Within r2SCAN, Ti8Ta2Rh (C2/m) is found to have an electric field gradient (EFG) V_zz at tantalum nuclei of -4.34 ×10²¹ V/m², an electric field gradient asymmetry η at the tantalum nucleus of 0.48, a magnitude of C_Q(Ta) of 333 MHz, a Ta NQR frequency ν_NQR (highest line) of 69.6 MHz, an electric field gradient (EFG) V_zz at rhodium nuclei of -3.25 ×10²¹ V/m² and an electric field gradient asymmetry η at the rhodium nucleus of 0.99. YPt2Ag (I4/mmm) was studied in r2SCAN, where its electric field gradient (EFG) V_zz at yttrium nuclei equals -5.77 ×10²¹ V/m², its electric field gradient asymmetry η at the yttrium nucleus equals 0.00, its electric field gradient (EFG) V_zz at silver nuclei equals -11.7 ×10²¹ V/m² and its electric field gradient asymmetry η at the silver nucleus equals 0.00.